Computed values

Bi4 In1 Sr2 (space group I4/mmm) / r2SCAN+rVV10 / energy above the convex hull 77 meV/atom / cohesion energy 2.95 eV per atom / electronic density of states at the Fermi level N(EF) 0.37 per eV per atom / band-structure Sommerfeld coefficient γ_band 6.09 mJ/(mol K²) / ρ 7.88 g/cm^3 / DFT+SOC formation energy -0.579 eV per atom